{"compound": "Ag3O4V", "space_group": "Pna2_1", "method": "HSEsol", "magnetic moment [μB per formula unit]": 0.00}